{"formula": "rhombohedral MnTcBr6", "sg": "R-3, No. 148", "xc": "r2SCAN+U+rVV10", "magnetic moment [μB/atom]": 0.25}
{"formula": "monoclinic RbAuBr4 (rubidium tetrabromoaurate)", "sg": "C2/c, No. 15", "xc": "r2SCAN+rVV10", "magnetic moment [μB/atom]": 0.00}
{"formula": "RaAcPt2", "sg": "I41/amd", "xc": "r2SCAN", "magnetic moment [μB/atom]": 0.00}
{"formula": "LiMnO2", "sg": "P21/c", "xc": "r2SCAN", "magnetic moment [μB/atom]": 0.00}
{"formula": "orthorhombic Pb2DyTaO6", "sg": "Imm2, No. 44", "xc": "r2SCAN", "remark": "4f moments left out", "magnetic moment [μB/atom]": 0.00}
{"formula": "trigonal ZnSnPo2", "sg": "P3m1, No. 156", "xc": "r2SCAN+rVV10", "magnetic moment [μB/atom]": 0.00}
{"formula": "monoclinic Rb5Fe4O9", "sg": "C2, No. 5", "xc": "r2SCAN+U", "magnetic moment [μB/atom]": 0.00}
{"formula": "monoclinic Cs2LiLaI6", "sg": "C2/m, No. 12", "xc": "r2SCAN+rVV10", "magnetic moment [μB/atom]": 0.00}